compound & symmetry & functional & remark & net moment per formula unit [μB] \\
\hline
Cs2UI2Br4 & I4/mmm, No. 139 & AM05+U+SOC & - & 1.45 \\
BaGa2Al2 & I4/mmm & DFT-r2SCAN & - & 0.00 \\
GeAsSe & Pnna, No. 52 & HSE06+D3 & - & 0.00 \\
Nb2InC MAX phase & - & DFT (LDA) & - & 0.00 \\
RbFeSe2 & I-4m2, No. 119 & r²SCAN+rVV10 & - & 0.00 \\
CoGa2 & P4/mmm & DFT-r2SCAN & the magnetic order is undecided & 0.14 \\
Ni2MnFe & C2, No. 5 & DFT-HSE06 & another spin order may be lower & 8.23 \\
Mo(OH)3 & P-6, No. 174 & r²SCAN+rVV10 & - & 0.00 \\
RbNa2PO4 & Pmn21 & DFT-r2SCAN & - & 0.00 \\
α-TiNI & Pmmn, No. 59 & rev-vdW-DF2 & - & 0.00 \\
CoNi2Ga & P4/mmm, No. 123 & LAK & - & 2.38 \\
Ti6MnSn2 & P-62m, No. 189 & DFT-r2SCAN & - & 0.00 \\